1. hafnium trichloride [P6₃/mcm]: r²SCAN+rVV10 (ρλ)_max (worst transport axis) 383 ×10⁻¹⁶ Ω m²
2. Cu₂MgSiSe₂S₂ [Fmm2], Al on the Mg site (Al_Mg), in the growth that favours it most: r²SCAN with HSE06 band edges (remark: further charges may be stable) energy of defect formation with the Fermi level at the gap centre 1.05 eV
3. C₆H₆N₆O₃ [P2₁/m]: r²SCAN+rVV10 nearest-neighbour bond length d(C–H) 1.09 Å, nearest-neighbour bond length d(O–N) 1.24 Å, minimum N–N interatomic distance 1.28 Å, nearest-neighbour bond length d(C–N) 1.30 Å
4. AgSc₂Te₃ [C2/m]: DFT-r2SCAN mass per unit volume 6.08 g cm⁻³, ΔE vs. competing phases 197 meV per atom, crystal binding energy relative to isolated atoms 3.95 eV per atom, electronic DOS g(EF) 0.64 per eV per atom